First-principles data

NaNS2O4F2 in P21/c
functional: r2SCAN meta-GGA
volume of the unit cell: 576.4 Å³
number of atoms in the cell: 40

CoInSc3 in P63/mmc, #194
functional: DFT (PBEsol)
unit cell volume (10 atoms): 202.7 Å³

CNNbZr in P21/m, #11
functional: HSE06 hybrid DFT
unit cell volume (Z = 2): 92.41 Å³

Ba4Zn in I4/m, #87
functional: HSE06 hybrid DFT
unit-cell volume: 524.8 Å³
number of atoms in the cell: 10

Hf3MoC2N2 in R-3m
functional: r2SCAN meta-GGA
cell volume (hexagonal axes, 24 atoms): 274.3 Å³

β-Ga2O3 in C2/m
functional: DFT-LDA
conventional cell volume: 205.7 Å³
number of atoms in the cell: 20
volume per atom: 10.28 Å³

AgHO6V2 in R3, #146
functional: PET-MAD-S 1.6 (machine-learned potential)
cell volume (hexagonal axes, Z = 3): 321.7 Å³
volume per atom: 10.72 Å³

RbGd2MnO5 in P4/mbm
functional: DFT (PBE)
unit cell volume (Z = 2): 256.3 Å³

r-BS
functional: r²SCAN+rVV10
conventional cell volume (hexagonal axes): 164.1 Å³
number of formula units Z: 6

Cu5Au2Ga2 in P-1
functional: r2SCAN meta-GGA
unit-cell volume: 126.5 Å³
number of atoms in the cell: 9

InAlSb2 in P3m1
functional: r2SCAN meta-GGA
conventional cell volume: 128.8 Å³
number of formula units Z: 1
volume per atom: 32.20 Å³

Ge2SeSn4Te5 in P3m1, #156
functional: PET-OMat-S (machine-learned potential)
cell volume V (12 atoms): 369.6 Å³
volume per atom: 30.80 Å³

HfTa2W3 in Cmm2, #35
functional: r²SCAN+SOC
conventional cell volume: 208.2 Å³
number of atoms in the cell: 12
volume per atom: 17.35 Å³

Sb4Te3 in R-3m
functional: r²SCAN+rVV10
cell volume (hexagonal axes, 21 atoms): 676.0 Å³

Al3GaLa2 in Pmm2, #25
functional: DFT (PBEsol)
volume of the conventional unit cell: 145.1 Å³
number of formula units Z: 1

BaBi2 in Fd-3m, #227
functional: MACE-MPA-0 (machine-learned potential)
volume of the conventional unit cell: 897.0 Å³
number of atoms in the cell: 24